compound	space group	system	method	Sommerfeld coefficient [mJ/(mol K²)]
TaMnGa	I4mm, no. 107	-	PBEsol+DMFT	21.444
YRhIn2	Cmcm	+0.8% biaxial strain in the (100) plane	PBEsol+DMFT	6.520
Ta2WMoC4	Amm2, no. 38	-	PBEsol+DMFT	14.224
La2NiS4	Fmmm, no. 69	-	PBEsol+DMFT	16.317
BaPbVO4	Cmcm	-	PBEsol+DMFT	37.534
Nb2Cr3Mo	R-3m	-	PBEsol+DMFT	23.604
Ru3Ni2	R-3m	on the lattice of Co3Ni2	PBEsol+DMFT	21.570
Ca2CdCuO4	Cmmm	-	PBEsol+DMFT	1.784
ScTiAg4	P4/mmm, no. 123	-	PBEsol+DMFT	19.602
GaVSe4	P-1, no. 2	-	PBEsol+DMFT	9.486
TiZnBi	I4/mmm, no. 139	strained +5.4% in shear between [110] and [001]	PBEsol+DMFT	7.575
Mn2C	P63/mmc	on the lattice of Mn2N	PBEsol+DMFT	4.218
SrNbB4	Cmmm, no. 65	-	PBEsol+DMFT	4.638
infinite-layer SrCuO2	-	+1.5% strain applied along the [001] axis	PBEsol+DMFT	2.776
Ti4CoCu	P4/mmm, no. 123	under biaxial strain of -0.5% in the (110) plane	PBEsol+DMFT	13.344
MnB4	-	film with its surfaces parallel to the (010) planes, around 11 angstroms thick, outermost boron swapped out for carbon	PBEsol+DMFT	10.760